Calculated properties

- ReCoP [Pnma]: r²SCAN net spin moment 0.32 μB/atom
- KLuO₂ [R3̄m]: HSE net spin moment 0.00 μB/atom
- Sr₃SiO [C222₁]: HSE net spin moment 0.00 μB/atom
- rock-salt LaP [Fm3̄m]: r2SCAN+rVV10 net spin moment 0.00 μB/atom
- α-Se₂Br₂: r2SCAN+rVV10 net spin moment 0.00 μB/atom
- PdPb₇Bi₂ [I4̄]: r²SCAN net spin moment 0.00 μB/atom
- V3Co [Pm-3n]: GGA-PBE net spin moment 0.00 μB/atom
- RbFeF₄ [P4/mmm], ε_biax = +2% in the (001) plane: r²SCAN net spin moment 0.00 μB/atom
- GaTaO₄ [Pc]: r²SCAN net spin moment 0.00 μB/atom
- Na₂LiF₃ [P3̄m1]: GGA-PBEsol net spin moment 0.00 μB/atom
- YOsP [Pnma]: r²SCAN net spin moment 0.00 μB/atom
- CuPN2 [I-42d]: r2SCAN+rVV10 net spin moment 0.00 μB/atom
- AgO [P2₁/c]: HSE net spin moment 0.00 μB/atom
- LaPt₂GeSi [P4/nmm]: r²SCAN net spin moment 0.00 μB/atom
- Hf₅Sn₃N [P6₃/mcm]: GGA-PBEsol net spin moment 0.00 μB/atom
- YbLu₂Te₄ [Cmmm]: r2SCAN+rVV10 (remark: the magnetic order is undecided) net spin moment 0.04 μB/atom
- Li₂CdSiO₄ [Pmn2₁]: GGA-PBE net spin moment 0.00 μB/atom
- CsAuSe₂ [P4/mbm]: r2SCAN+rVV10 net spin moment 0.00 μB/atom
- Co₅O₈ [F4̄3m]: r2SCAN+rVV10 net spin moment 0.38 μB/atom
- Tm3ScO6 [R3]: r²SCAN (remark: 4f moments left out) net spin moment 0.00 μB/atom
- Tl₅SbO₅ [Cmc2₁]: r²SCAN net spin moment 0.00 μB/atom
- CaU2N4 [R-3m]: r²SCAN (remark: the magnetic order is undecided) net spin moment 0.29 μB/atom
- Li₆AsF₃ [Cmcm]: r²SCAN net spin moment 0.00 μB/atom
- ThPb₃ [Pm3̄m]: r2SCAN+rVV10 net spin moment 0.00 μB/atom